According to r2SCAN meta-GGA, BaOsO3 in Pm-3m has a total magnetic moment per formula unit of 0.00 Bohr magnetons.
At the r2SCAN meta-GGA level, NbTi2Zr in #216 shows a total magnetic moment per formula unit of 1.39 Bohr magnetons.
At the r2SCAN+rVV10 level, Tl2CeU2S6 in C2/m shows a total magnetic moment per formula unit of 6.00 Bohr magnetons.
At the r2SCAN meta-GGA level, ZrNi9Zn2 in P4/mmm shows a total magnetic moment per formula unit of 2.79 Bohr magnetons.
At the r2SCAN+U level, Mn2Ag3O5 in #2 shows a total magnetic moment per formula unit of 7.0 Bohr magnetons.
According to DFT (PBE), Sc2TiBiO6 in R3 (remark: another spin order may be lower) has a total magnetic moment per formula unit of 0.99 Bohr magnetons.
According to r2SCAN meta-GGA, Ga3V2Ta3 in #193 has a total magnetic moment per formula unit of 0.00 Bohr magnetons.
At the DFT (PBEsol) level, Mn2Fe3 in C2/m (remark: another spin order may be lower) shows a total magnetic moment per formula unit of 8.01 Bohr magnetons.
At the r2SCANh level, Bi3Ge6MoO18 in #143 (remark: the magnetic order is undecided) shows a total magnetic moment per formula unit of 3.00 Bohr magnetons.
At the r2SCAN+U level, AuMnBiO5 in #55 shows a total magnetic moment per formula unit of 0.00 Bohr magnetons.
According to DFT (PBEsol), B2 RhFe in Pm-3m has a total magnetic moment per formula unit of 4.21 Bohr magnetons.
At the DFT (PBEsol) level, ScMn2Si2 in I4/mmm (remark: doubtful: it relaxed to a cell whose proportions differ from the given one's by over 8%; other calculations of this phase find no net moment) shows a total magnetic moment per formula unit of 3.33 Bohr magnetons.
At the HSE06 hybrid DFT level, NaLuS2 in R-3m shows a total magnetic moment per formula unit of 0.00 Bohr magnetons.
At the r2SCAN meta-GGA level, TaAlSrBaO6 in #129 shows a total magnetic moment per formula unit of 0.00 Bohr magnetons.
According to r2SCAN meta-GGA, MgMnVO4 in Cmcm (remark: another spin order may be lower) has a total magnetic moment per formula unit of 4.00 Bohr magnetons.
According to DFT (PBEsol), NbVO4 in #35 (remark: other calculations of this phase find no net moment) has a total magnetic moment per formula unit of 1.82 Bohr magnetons.
At the r2SCAN+rVV10 level, Zr3Pd3CdAs2 in Imm2 shows a total magnetic moment per formula unit of 0.00 Bohr magnetons.
At the r2SCAN+rVV10 level, Bi3La2Sr in #164 shows a total magnetic moment per formula unit of 0.00 Bohr magnetons.
At the rSCAN level, CrMn2B6 in #191 (remark: another spin order may be lower) shows a total magnetic moment per formula unit of 7.53 Bohr magnetons.
At the r2SCAN meta-GGA level, In2ScY6 in #12 shows a total magnetic moment per formula unit of 0.00 Bohr magnetons.
At the r2SCANh level, Si16C15O in #6 shows a total magnetic moment per formula unit of 0.00 Bohr magnetons.
According to r2SCAN meta-GGA, Al3W6V3Ta4 in #25 has a total magnetic moment per formula unit of 0.00 Bohr magnetons.
At the r2SCAN meta-GGA level, TiVGaC in P-3m1 shows a total magnetic moment per formula unit of 0.00 Bohr magnetons.
According to DFT (PBEsol), CoMoP2 in #194 has a total magnetic moment per formula unit of 0.00 Bohr magnetons.
At the r2SCAN meta-GGA level, GdLu2H3O3 in Pnma shows a total magnetic moment per formula unit of 0.00 Bohr magnetons.
At the r2SCAN meta-GGA level, NaLaO2 in R-3m shows a total magnetic moment per formula unit of 0.00 Bohr magnetons.
At the HSE06 hybrid DFT level, Co3MnBa2Sb4 in #21 (remark: another spin order may be lower) shows a total magnetic moment per formula unit of 8.98 Bohr magnetons.
According to HSE06 hybrid DFT, Fe4LaCaGe4 in #123 (remark: doubtful: the cell isn't fully relaxed; another spin order may be lower) has a total magnetic moment per formula unit of 12.04 Bohr magnetons.
According to HSE06 hybrid DFT, AgCaSrIO6 in #7 has a total magnetic moment per formula unit of 0.00 Bohr magnetons.
According to r2SCAN meta-GGA, Ti10In3Sb3 in P-62m has a total magnetic moment per formula unit of 0.00 Bohr magnetons.
According to r2SCAN meta-GGA, Mn8Ru6Si4Bi5 in #65 has a total magnetic moment per formula unit of 0.00 Bohr magnetons.
According to DFT-LDA, Co2Mn in #227 has a total magnetic moment per formula unit of 5.69 Bohr magnetons.